According to r²SCAN, B<sub>10</sub>Ca<sub>2</sub>Mn (space group Pbam, #55) has a field gradient Vzz (Ca) of 0.78 ×10²¹ V/m², a field gradient's asymmetry (Ca) of 0.78, a quadrupole coupling size (Ca) of 0.767 MHz, a highest NQR line (Ca) of 0.154 MHz, a field gradient Vzz (Mn) of -7.96 ×10²¹ V/m² and a field gradient's asymmetry (Mn) of 0.28.

At the PBEsol level, Li<sub>2</sub>PRbS<sub>3</sub>Se (space group Cm, #8) shows a mean electronic relative permittivity of 4.441 and a long-wavelength refractive index (mean over directions) of 2.107.

According to r²SCAN, Ga<sub>7</sub>Rb (space group R-3m, #166) has an interband ε2 (3 eV) of 23 and an interband ε2 (5 eV) of 4.6.

According to r²SCAN, GaGd<sub>3</sub>MnS<sub>7</sub> (space group P6<sub>3</sub>, #173) has a mean field temperature of 373 K and a Curie Weiss temperature of -68 K.